DFT results

Within r2SCAN, TlC2O2 (space group C2/m, monoclinic) is found to have a conventional cell volume (Z = 4) of 315.2 Å³ and a volume per atom of 15.76 Å³. KNaO (space group P4/nmm, tetragonal) was studied in rVV10, where its unit cell volume (Z = 2) equals 99.79 Å³. Nb3WNi4Si4 (space group Pm, monoclinic) was studied in PBEsol, where its volume of the unit cell (12 atoms) equals 156.3 Å³. InGaAl2N3As (space group Pm, monoclinic) was studied in LDA, where its volume of the unit cell (8 atoms) equals 111.7 Å³ and its volume per atom equals 13.96 Å³. C8H6O5Zn (space group Pca21, orthorhombic) was studied in r2SCAN+rVV10, where its volume of the unit cell (80 atoms) equals 826.4 Å³. Within revTPSS, FePd (space group P-6m2) is found to have a unit-cell volume (2 atoms) of 26.62 Å³ and a volume per atom of 13.31 Å³. gamma-Pb3V2O8 was studied in r2SCAN+rVV10, where its unit cell volume (hexagonal axes, 39 atoms) equals 557.3 Å³ and its volume per atom equals 14.29 Å³. KInBa2Br6 (space group R3, rhombohedral) was studied in PBEsol, where its unit-cell volume (hexagonal axes) equals 1227 Å³ and its number of formula units Z equals 3. V2Co2RhPt (space group Pm, monoclinic) was studied in MACE-MPA-0 (machine-learned potential), where its unit-cell volume (6 atoms) equals 77.72 Å³ and its volume per atom equals 12.95 Å³. RuRhAlSi (space group F-43m, cubic) was studied in r2SCAN+D3(BJ), where its cell volume V (16 atoms) equals 200.7 Å³ and its volume per atom equals 12.54 Å³. SrPbMgH6 (space group P3m1, trigonal) was studied in PET-MAD-S 1.6 (machine-learned potential), where its unit cell volume equals 116.2 Å³ and its number of atoms in the cell equals 9. Within PBE, MgCd2Zn2Te5 (space group R3m) is found to have a unit cell volume (hexagonal axes) of 994.5 Å³, a number of atoms in the cell of 30 and a volume per atom of 33.15 Å³.